With r²SCAN, we obtain for SrTiNiAs2 (I-4m2, #119) a unit cell volume (10 atoms) of 203.1 Å³.
Calculations on Ni5SnAs2 (Immm, #71) with r²SCAN yield a unit cell volume of 214.6 Å³ and a number of atoms in the cell of 16.
Calculations on Na2AuBi2 (C2/m, #12) with HSEsol yield a unit cell volume (Z = 4) of 553.6 Å³.
With GGA-PBE, we obtain for rutile SnO2 (P42/mnm) a unit cell volume of 75.47 Å³ and a number of formula units Z of 2.
With r²SCAN, we obtain for Ta2NbMo6 (C2/m) a unit cell volume (18 atoms) of 293.8 Å³.
Calculations on Cs3AuO (P63/mmc) with r²SCAN yield a unit cell volume of 380.0 Å³ and a number of atoms in the cell of 10.
With r²SCAN+U, we obtain for BaFe3TiO7 (P312, #149) a unit cell volume of 161.5 Å³ and a number of formula units Z of 1.
With GGA-PBE, we obtain for Hf3WC4 (R-3m, #166) a unit cell volume (hexagonal axes) of 286.3 Å³ and a number of formula units Z of 3.